Simulation summary

Formula  Space group  System  Functional  Remark  Valence band maximum below the vacuum level [eV]  observed
BaS  Pm-3m  (211) surface, ending in BaS over BaS, from the bulk band edges  DFT-HSE06  -  4.62  BaS (cubic, Fm-3m): surface ionisation energy = 4.9 eV (298 K, photoelectric threshold)
orthorhombic perovskite barium hafnium sulfide  -  (100) surface plane, outermost layer 2 S, subsurface Ba, from the bulk band edges  DFT-HSE06  -  6.75  -
GST-124  -  isolated sheet, +2% uniaxial strain along the shortest lattice vector, other dimensions fixed  DFT (LDA)  doubtful  5.31  -
K2Na(CO3)(HCO3)·2H2O  Pnma  (010) surface, ending in K over O, from the bulk band edges  DFT-HSE06  -  5.82  -
X1 phase yttrium oxyorthosilicate  -  (010) surface plane, outermost layer O, subsurface Y$_{2}$O$_{2}$, from the bulk band edges  DFT-HSE06  -  7.60  -
tetragonal NaAsN$_{2}$  I$\bar{4}$2d  (110) surface plane  r2SCAN+rVV10  -  5.63  -
monoclinic Cu$_{2}$Ga$_{2}$TeSe$_{3}$  C2  (001) surface plane, outermost layer Cu, subsurface Te, from the bulk band edges  DFT-r2SCAN  -  4.85  -
K2 Nb1 O4 Rb1 (100) surface  I-42m  film 8.9 angstroms in thickness  HISS  -  6.77  -
triclinic GeSi$_{15}$  P$\bar{1}$  (131) surface plane, outermost layer GeSi$_{15}$, subsurface GeSi$_{15}$, from the bulk band edges  DFT-HSE06  -  5.25  -
tetragonal KHI$_{2}$  I4/mcm  (100) surface plane, thickness t = 3.9 Å  DFT (LDA)  -  6.27  -
beta-zinc molybdenum oxide  -  (010) surface plane  r2SCAN+rVV10  -  7.40  -
monoclinic Ba$_{2}$Cd(BO$_{3}$)$_{2}$  C2/m  (001) surface plane, outermost layer Ba, subsurface 2 O, from the bulk band edges  DFT-HSE06  -  5.02  -